{"compound": "Lu3Ga2Al3O12", "space_group": "No. 230", "method": "MPB, on r2SCAN with the gap of HSE06", "short-wavelength limit of anomalous group-velocity dispersion in a waveguide [nm]": 531}
{"compound": "SrCdSeS", "space_group": "No. 160", "method": "MPB, on r2SCAN with the gap of HSE06", "short-wavelength limit of anomalous group-velocity dispersion in a waveguide [nm]": 703}
{"compound": "RuAsTe", "space_group": "P21/c", "method": "MPB, on r2SCAN with the gap of HSE06", "remark": "the shortest wavelength that was tried", "short-wavelength limit of anomalous group-velocity dispersion in a waveguide [nm]": 840}